DFT results

* Fe3Rh (Fm-3m): r²SCAN energy above the convex hull 23 meV per atom, atomisation energy per atom 5.00 eV per atom, DOS at E_F 0.28 per eV per atom, unenhanced Sommerfeld coefficient γ 2.68 mJ/(mol K²), crystallographic density D_x 8.92 g/cc
* CaRh2Zn3 (P6/mmm): r²SCAN energy above the convex hull 41 meV per atom, atomisation energy per atom 3.39 eV per atom, DOS at E_F 0.34 per eV per atom, unenhanced Sommerfeld coefficient γ 4.74 mJ/(mol K²), crystallographic density D_x 7.26 g/cc
* In2Ga7 (P-31m): r²SCAN energy above the convex hull 96 meV per atom, atomisation energy per atom 2.65 eV per atom, DOS at E_F 0.36 per eV per atom, unenhanced Sommerfeld coefficient γ 7.74 mJ/(mol K²), crystallographic density D_x 6.46 g/cc
* Ca2Rh3Ir2B4 (Fmmm): r²SCAN energy above the convex hull 5 meV per atom, atomisation energy per atom 6.13 eV per atom, DOS at E_F 0.33 per eV per atom, unenhanced Sommerfeld coefficient γ 8.7 mJ/(mol K²), crystallographic density D_x 8.99 g/cc, spin-orbit-corrected formation energy per atom -0.717 eV per atom
* CuNi4Se8 (F-43m): r²SCAN energy above the convex hull 12 meV per atom, atomisation energy per atom 3.61 eV per atom, DOS at E_F 0.57 per eV per atom, unenhanced Sommerfeld coefficient γ 17.6 mJ/(mol K²), crystallographic density D_x 6.20 g/cc
* Y2Ni3Ga (P63/mmc): r²SCAN energy above the convex hull 34 meV per atom, atomisation energy per atom 4.66 eV per atom, DOS at E_F 0.69 per eV per atom, unenhanced Sommerfeld coefficient γ 9.78 mJ/(mol K²), crystallographic density D_x 7.33 g/cc
* BaMg2Zn3 (Cmcm): r²SCAN energy above the convex hull 11 meV per atom, atomisation energy per atom 1.82 eV per atom, DOS at E_F 0.50 per eV per atom, unenhanced Sommerfeld coefficient γ 7.14 mJ/(mol K²), crystallographic density D_x 4.46 g/cc
* DyCo2In (Pmma): r²SCAN energy above the convex hull 9 meV per atom, DOS at E_F 0.55 per eV per atom, unenhanced Sommerfeld coefficient γ 5.20 mJ/(mol K²), crystallographic density D_x 9.12 g/cc, non-4f contribution to the total magnetic moment 0.00 μB per formula unit
* MgIrAl5 (P4/mmm): r²SCAN energy above the convex hull 51 meV per atom, atomisation energy per atom 4.21 eV per atom, DOS at E_F 0.29 per eV per atom, unenhanced Sommerfeld coefficient γ 4.83 mJ/(mol K²), crystallographic density D_x 4.92 g/cc, spin-orbit-corrected formation energy per atom -0.380 eV per atom
* Zr8Co3Zn (C222): r²SCAN energy above the convex hull 66 meV per atom, atomisation energy per atom 5.24 eV per atom, DOS at E_F 1.11 per eV per atom, unenhanced Sommerfeld coefficient γ 31.3 mJ/(mol K²), crystallographic density D_x 7.14 g/cc
* SrZn2Ge2 (P4/nmm): r²SCAN energy above the convex hull 0.0 meV per atom, atomisation energy per atom 2.92 eV per atom, DOS at E_F 0.22 per eV per atom, unenhanced Sommerfeld coefficient γ 2.55 mJ/(mol K²), crystallographic density D_x 5.98 g/cc
* RbEu(NH2)3 (C2/c): r²SCAN energy above the convex hull 0.0 meV per atom, atomisation energy per atom 3.39 eV per atom, DOS at E_F 0.17 per eV per atom, unenhanced Sommerfeld coefficient γ 4.4 mJ/(mol K²), crystallographic density D_x 3.37 g/cc
* Ni2PtSn (P4/mmm): r²SCAN energy above the convex hull 41 meV per atom, atomisation energy per atom 4.82 eV per atom, DOS at E_F 0.36 per eV per atom, unenhanced Sommerfeld coefficient γ 3.40 mJ/(mol K²), crystallographic density D_x 12.91 g/cc, spin-orbit-corrected formation energy per atom -0.251 eV per atom
* La2Cu4AuSn3 (P-4m2): r²SCAN energy above the convex hull 39 meV per atom, atomisation energy per atom 4.16 eV per atom, DOS at E_F 0.44 per eV per atom, unenhanced Sommerfeld coefficient γ 10.4 mJ/(mol K²), crystallographic density D_x 8.62 g/cc, spin-orbit-corrected formation energy per atom -0.500 eV per atom
* CuMg14VO16 (Pmmm): r2SCAN+U energy above the convex hull 61 meV per atom, DOS at E_F 0.04 per eV per atom, unenhanced Sommerfeld coefficient γ 3.2 mJ/(mol K²), crystallographic density D_x 3.94 g/cc
* Ta4Cr3Mn (P4/mmm): r²SCAN energy above the convex hull 64 meV per atom, atomisation energy per atom 5.66 eV per atom, DOS at E_F 0.66 per eV per atom, unenhanced Sommerfeld coefficient γ 12.40 mJ/(mol K²), crystallographic density D_x 13.24 g/cc, spin-orbit-corrected formation energy per atom 0.013 eV per atom